First-principles data

Q: What does r2SCAN shifted to the HSE06 gap give for O3 Pd1 Ra1 (P63/mmc, No. 194)?
A: The n∞ is 2.31, the electronic part of the relative permittivity (εel) is 5.36, the refractive index at 589 nm is 2.43, the double refraction at long wavelengths is 0.268, the birefringence Δn at 589 nm is 0.303 and the Abbe number is 15.

Q: What does r²SCAN give for Al2 Ir2 Sc1 (P4/mbm, No. 127)?
A: The magnetic moment per atom is 0.06 μ_B/atom.

Q: What does r²SCAN give for Ca3 Ge2 In3 Pd1 (P-62m, No. 189)?
A: The lightness (L*) is 81, the CIELAB a* (+ red, − green) is -3, the CIELAB b* is 6 and the C* value in CIELAB color space is 7.

Task: estimate the r²SCAN result for Ga10 Pd1 Ti4 Zn1 (Pmmm, No. 47).
Answer: B0 117 GPa

Q: What does r2SCAN+rVV10 give for Sn2VS3Se3 (P3m1) (at 1 GPa) (remark: doubtful: the run may have ended in a false, metastable or unconverged electronic or spin state)?
A: The lowest zone-center optical phonon frequency (negative if imaginary) is -204.7 cm-1.

Task: estimate the r²SCAN result for Ga2 Pd3 Pt2 (C2/m, No. 12).
Answer: plasma frequency ωp 5.47 eV, √⟨v_F²⟩ 6.18 ×10⁵ m/s, bulk resistivity × electron mean free path 11.1 ×10⁻¹⁶ Ω m², plasma frequency along the direction where it is lowest 5.09 eV, maximum Drude plasma frequency 6.03 eV and ρλ along the most favorable axis 9.68 ×10⁻¹⁶ Ω m²

Q: What does r²SCAN give for SnMoS4 (Cm)?
A: The density of states within about 0.2 eV of the Fermi energy is 0.297 states/eV per atom.

Task: estimate the TPSS result for Hg2 Mg3 Se6 Zn1 (P3m1, No. 156) (remark: doubtful: it includes the strain energy of another functional's geometry).
Answer: E_f -0.82 eV atom⁻¹

Q: What does r2SCAN with HSE06 band edges give for As vacancy in AgPbAsS3 (P21/c) (in the growth that favours it most)?
A: The defect formation enthalpy with the Fermi energy at midgap is 1.02 eV.

Q: What does r2SCAN with HSE06 band edges give for a missing O atom (V_O) in Ca2 Hf1 O4 (Pbam, No. 55) (4g (0.23, 0.04, 0)) (remark: further charges may be stable)?
A: The ZPL (h⁺ capture at q = +1) is 3.11 eV, the average vibrational quantum for hole capture by a center of charge +1 is 48 meV and the emission maximum assuming radiative hole capture by a center of charge +1 is 1.93 eV.

Q: What does r²SCAN give for Au1 Sb3 Si2 (Cc, No. 9)?
A: The mass per unit volume is 6.08 g cm⁻³, the formation energy with respect to competing phases is 163 meV per atom, the cohesive energy per atom is 3.27 eV atom⁻¹ and the electronic density of states at the Fermi level N(EF) is 0.08 per eV per atom.

Q: What does GGA-PBEsol give for wurtzite aluminum monophosphide (P63mc, No. 186) ((0001) biaxial strain, ε = -1.5%)?
A: The relative change in the (0001) interplanar spacing is 0.816 %.

Task: estimate the r2SCAN+rVV10 result for Sc2ZnN (P63/mmc).
Answer: E_f -1.16 eV atom⁻¹

Task: estimate the r2SCAN+U result for Ca1 Cu3 O12 V4 (R-3, No. 148).
Answer: shear modulus 119 GPa, elastic modulus (E) 305 GPa, Poisson ratio 0.28, mass per unit volume 5.37 g cm⁻³, bulk modulus (K) 226 GPa and universal anisotropy index (5G_V/GR + KV/KR − 6) 0.11

Q: What does r²SCAN give for Ca3Mg2Pd4 (C2/m)?
A: The 450 nm reflectance is 44 %, the 550 nm reflectance is 53 %, the 633 nm reflectance is 62 % and the 650 nm reflectance is 63 %.

Q: What does optB88-vdW give for Ag1 Pd2 Sn2 (P-3m1, No. 164)?
A: The E_f is -0.21 eV atom⁻¹.

Q: What does r²SCAN give for Cs2 Cu1 O12 Pu3 (C2/m, No. 12)?
A: The magnetic moment per atom is 0.00 μ_B/atom.

Q: What does r2SCAN+U give for Bi1 Co1 O6 Ru1 Sr1 (Pc, No. 7)?
A: The average electron effective mass is 4.00 m₀.

Q: What does r2SCAN+rVV10 give for an I4/mmm CaO2 (001)/Pmc21 AlGaN2 (010) [wurtzite (10-10)] junction?
A: The work of separation is 1.62 J m⁻², the smallest cross-interface atomic separation is 1.50 Å and the interfacial dipole energy is -0.41 eV.

Q: What does GGA-PBEsol give for Mo2 Nb1 (Cmme, No. 67)?
A: The lowest zone-center optical phonon frequency (negative if imaginary) is 72.10 cm-1, the electron-phonon coupling constant λ is 0.345 and the electron mean free path at 300 K is 11.79 nm.

Task: estimate the r²SCAN result for Cu4 La3 Zn2 (C2/m, No. 12).
Answer: interband contribution to ε2 at 3 eV 7.9 and interband contribution to ε2 at 5 eV 5.3

Q: What does r²SCAN give for AuInO2 (P63/mmc)?
A: The electron effective mass in the ab plane is 0.42 m₀ and the electron effective mass along the c axis is 0.40 m₀.

Q: What does r2SCAN+rVV10 with HSE06 band edges give for a film of Fm-3m Pt (110) on P-62m NaO (10-10) (remark: this method failed a lab check: a barrier's change between two metals on one substrate)?
A: The Schottky barrier Φn is 2.82 eV and the Schottky barrier Φp is 1.16 eV.

Task: estimate the r²SCAN result for Pd5 Si1 Y1 (P4/mmm, No. 123).
Answer: E_f -0.85 eV atom⁻¹

Q: What does r2SCAN+rVV10 give for an I4/mmm Pt2Si (100)/P4/mbm KAlF4 (102) junction?
A: The smallest cross-interface atomic separation is 2.39 Å and the interfacial dipole energy is 1.11 eV.

Q: What does r2SCAN+U give for O47 W17 (P2/m, No. 10)?
A: The shear modulus is 87 GPa.

Q: What does r²SCAN give for MgSeO4 (magnesium selenate) (Pnma, No. 62)?
A: The vibrational Helmholtz energy A_vib at 50 K is 78 meV per atom, the vibrational Helmholtz energy A_vib at 100 K is 77 meV per atom, the vibrational Helmholtz energy A_vib at 200 K is 69 meV per atom, the vibrational Helmholtz energy A_vib at 298 K is 53 meV per atom, the vibrational Helmholtz energy A_vib at 600 K is -26 meV per atom and the vibrational Helmholtz energy A_vib at 1000 K is -186 meV per atom.

Task: estimate the r²SCAN result for Mn1 Ni4 Y1 (Cmmm, No. 65) (remark: metallic, and in good metals electrons carry most of the heat).
Answer: bulk/shear modulus ratio 2.06, longitudinal sound velocity vL 5.61 km/s, S-wave velocity VS 3.05 km/s, vm 3.40 km/s, Debye temperature θD 421 K and minimum phonon thermal conductivity 1.1 W/(m·K)

Task: estimate the r2SCAN+rVV10 result for F4 O3 Rb2 W1 (Cmc21, No. 36).
Answer: V/N 16.7 Å³/atom

Task: estimate the r²SCAN result for C3 Ti1 V2 (C2/m, No. 12).
Answer: plasma frequency ωp 4.46 eV, √⟨v_F²⟩ 3.94 ×10⁵ m/s, bulk resistivity × electron mean free path 10.4 ×10⁻¹⁶ Ω m², plasma frequency along the direction where it is lowest 4.23 eV, maximum Drude plasma frequency 4.86 eV and ρλ along the most favorable axis 8.79 ×10⁻¹⁶ Ω m²

Q: What does r²SCAN give for Al1 Co1 Fe1 Ir1 (F-43m, No. 216)?
A: The density of states at the Fermi level is 0.15 per eV per atom.

Task: estimate the r2SCAN+rVV10 with HSE06 band edges result for Te vacancy in HgCd7Te8 (F-43m) (site 16e at 0.87 0.87 0.87, in the growth that favours it most) (remark: further charges may be stable).
Answer: defect formation enthalpy with the Fermi energy at midgap 1.79 eV